Simulation summary

Calculations on CaScNi2As2 in P-3m1 (on the lattice of CaYNi2As2) with GGA-PBEsol yield a ρph(300 K) in the ab plane of 21.48 uOhm cm, an electron-phonon interaction constant lambda of 0.353 and a 300 K electron mean free path of 6.136 nm.
Calculations on Zr3Au in #123 with GGA-PBEsol yield a ρph(300 K) in the ab plane of 34.33 uOhm cm, a c-axis electron-phonon resistivity at 300 K of 55.16 uOhm cm, an electron-phonon interaction constant lambda of 0.372 and a 300 K electron mean free path of 5.106 nm.
Calculations on Cu4SiP in #166 with r²SCAN yield a ρph(300 K) in the ab plane of 6.763 uOhm cm, a c-axis electron-phonon resistivity at 300 K of 7.851 uOhm cm, an electron-phonon interaction constant lambda of 0.346 and a 300 K electron mean free path of 11.42 nm.
With r²SCAN, we obtain for SrAl2 in P4/nmm (remark: doubtful) a ρph(300 K) in the ab plane of 34.77 uOhm cm, a c-axis electron-phonon resistivity at 300 K of 325.2 uOhm cm, an electron-phonon interaction constant lambda of 0.428 and a 300 K electron mean free path of 11.56 nm.
Calculations on Zr2C (dizirconium carbide) in #164 with GGA-PBEsol yield a ρph(300 K) in the ab plane of 20.35 uOhm cm, a c-axis electron-phonon resistivity at 300 K of 45.47 uOhm cm, an electron-phonon interaction constant lambda of 0.231 and a 300 K electron mean free path of 7.538 nm.
With GGA-PBEsol, we obtain for LaTiPt2Al in I-4m2 (on the lattice of SrTiPt2Al) a ρph(300 K) in the ab plane of 59.48 uOhm cm, a c-axis electron-phonon resistivity at 300 K of 242.7 uOhm cm, an electron-phonon interaction constant lambda of 0.552 and a 300 K electron mean free path of 2.288 nm.